First-principles data

At the r2SCAN level, orthorhombic Ca6Pd2In in Immm, orthorhombic shows a formation energy from the elements of -0.5 eV atom⁻¹.

At the r2SCAN level, tetragonal Ti6CoNi in I4/mmm, tetragonal shows a titanium 3d density of states at the Fermi energy per eV per titanium atom of 0.85, a cobalt 3d density of states at the Fermi energy per eV per cobalt atom of 0.27 and a nickel 3d density of states at the Fermi energy per eV per nickel atom of 0.40.

At the r2SCAN level, tetragonal CaPd7Te2 in I4/mmm, tetragonal shows an unscreened Drude plasma frequency ħω_p of 4.19 eV, a lowest plasmon excitation energy of 11.47 eV, a solar absorptance of an opaque sample of 44 %, a luminous transmittance T_lum for a 10 nm thin film of 27 %, a hyperbolic window width of 0.00 eV and a mean imaginary part of the interband dielectric function from 800 to 2500 nm of 25.

At the HSE06 level, orthorhombic In2(TeO3)3 in Pnma, orthorhombic shows a theoretical bandgap energy of 4.3 eV.

According to r2SCAN+rVV10 with HSE06 band edges, α-Al(100) on a tetragonal CdZnTe2(001) [zincblende (100)] substrate (remark: this method failed a lab check: a barrier's change between two metals on one substrate) has an electron injection barrier of 0.826 eV and a hole injection barrier of 0.704 eV.

At the r2SCAN+U shifted to the HSE06 gap level, cubic Sr2FeAsO6 in Fm-3m, cubic shows a static refractive index n(0) of 2.08, a high-frequency relative permittivity of 4.32, a refractive index n (λ = 589 nm) of 2.15, an Abbe no. of 18, a photon energy at which the direct absorption coefficient reaches 1 μm⁻¹ of 3.51 eV and a theoretical absorption onset relative to the band gap of 0.22 eV.

At the r2SCAN level, Chevrel phase InMo6S8 shows a K_0 of 71 GPa.

At the r2SCAN+rVV10 level, Bi8S3 in R-3m shows a bismuth 6s density of states at the Fermi energy per eV per bismuth atom of 0.006, a bismuth 6p density of states at the Fermi energy per eV per bismuth atom of 0.065 and a sulfur 3p density of states at the Fermi energy per eV per sulfur atom of 0.019.